First-principles data

Formula; Symmetry; Case; Functional; Λ_median of heat-carrying phonons [nm]; Median phonon group velocity (heat-carrying modes) [km/s]; Thermal-conductivity-weighted median phonon lifetime [ps]
NbNiGa; #216; at 600 K; r2SCAN; 25; 3.2; 7.0
SrCaSn2O6; Pmn21; at 600 K; r2SCAN; 16; 3.4; 4.3
Mn2Ta2O7; #12; at 300 K; r2SCAN+U; 8.1; 2.2; 3.0
Ba2PtTiO6; #225; at 300 K; r2SCAN; 46; 3.2; 11
Pt3Ge2; #62; at 300 K; r2SCAN; 15; 1.7; 7.1
Sr3LaNb3O12; #146; at 300 K; r2SCAN; 31; 3.2; 6.3
AuCd-type MoPt; -; at 300 K; r2SCAN; 27; 2.2; 14
CuSn2As3; #9; at 300 K; r2SCAN+rVV10; 180; 2.1; 85
Sr4CrTaO8; #65; at 600 K; r2SCAN+U; 7.2; 3.1; 2.3
rubidium uranate (Rb2UO4); #139; at 300 K; r2SCAN; 8.6; 2.4; 4.5
antiperovskite Sr3SbN; -; at 300 K; r2SCAN+rVV10; 4.8; 2.1; 3.3
SrCuP2O7; #14; at 300 K; r2SCAN; 27; 3.0; 6.1